Q: What does DFT (r2SCAN) give for diiron trioxide (space group Cm, #8)?
A: The unit-cell volume is 436.0 Å³ and the number of formula units Z is 8.

Task: estimate the DFT-PBEsol result for Mg2CdHgSe4 (space group P3m1).
Answer: unit-cell volume (8 atoms) 218.7 Å³ and volume per atom 27.33 Å³